compound  space group  case  functional  result
Sr2CaRh2  Immm  -  DFT (r2SCAN)  energy above hull 59 meV/atom; cohesive energy 3.55 eV/atom; states at Fermi level 0.44 per eV per atom; unenhanced Sommerfeld coefficient 5.15 mJ/(mol K²); density 5.24 g/cm³
LaPd9Sn2  P4/mmm  -  DFT (r2SCAN)  energy above hull 20 meV/atom; cohesive energy 4.53 eV/atom; states at Fermi level 0.19 per eV per atom; unenhanced Sommerfeld coefficient 5.4 mJ/(mol K²); density 10.94 g/cm³; formation energy with spin-orbit coupling -0.581 eV/atom
Gd2GeO5  C2/c  -  DFT (r2SCAN)  isochoric heat capacity (50 K) 32.0 J/(mol K); isochoric heat capacity (100 K) 75.2 J/(mol K); isochoric heat capacity (200 K) 128.0 J/(mol K); isochoric heat capacity (298 K) 156.0 J/(mol K); isochoric heat capacity (600 K) 185.6 J/(mol K); isochoric heat capacity (1000 K) 194.4 J/(mol K)
Al2Te5  I4/m  -  r2SCAN+rVV10  vibrational entropy (50 K) 50.4 J/(mol K); vibrational entropy (100 K) 119.7 J/(mol K); vibrational entropy (200 K) 216.3 J/(mol K); vibrational entropy (298 K) 280.7 J/(mol K); vibrational entropy (600 K) 399.0 J/(mol K); vibrational entropy (1000 K) 487.2 J/(mol K)
Ni24Pt5  I-43m  -  DFT (r2SCAN)  energy above hull 73 meV/atom; cohesive energy 4.82 eV/atom; states at Fermi level 1.20 per eV per atom; unenhanced Sommerfeld coefficient 81.8 mJ/(mol K²); density 11.89 g/cm³; formation energy with spin-orbit coupling 0.015 eV/atom
Nb2CSe2  R-3m  started as R-3m  PBEsol+DMFT  electronic heat capacity coefficient γ 2.845 mJ/(mol K²)
Al3Co2Ir  P4/mmm  -  PBEsol+DMFT  electronic heat capacity coefficient γ 10.950 mJ/(mol K²)
AcCo3F12Tl2  R-3  -  r2SCAN+U  energy above hull 54 meV/atom; states at Fermi level 0.25 per eV per atom; unenhanced Sommerfeld coefficient 10.6 mJ/(mol K²); density 6.30 g/cm³; formation energy with spin-orbit coupling -2.684 eV/atom
CP2Zr6  C2/m  -  DFT (r2SCAN)  energy above hull 30 meV/atom; cohesive energy 6.43 eV/atom; states at Fermi level 0.65 per eV per atom; unenhanced Sommerfeld coefficient 13.68 mJ/(mol K²); density 6.30 g/cm³
Ag3BO3  P63/mmc  -  r2SCAN+rVV10  energy above hull 93 meV/atom; cohesive energy 4.43 eV/atom; states at Fermi level 0.09 per eV per atom; unenhanced Sommerfeld coefficient 1.47 mJ/(mol K²); density 6.68 g/cm³
AsNiPt5  P4/mmm  -  DFT (r2SCAN)  cohesive energy 5.27 eV/atom; states at Fermi level 0.57 per eV per atom; unenhanced Sommerfeld coefficient 9.31 mJ/(mol K²); density 16.95 g/cm³; formation energy with spin-orbit coupling -0.113 eV/atom
TaCoNi2Al4  P4/mmm  -  PBEsol+DMFT  electronic heat capacity coefficient γ 19.712 mJ/(mol K²)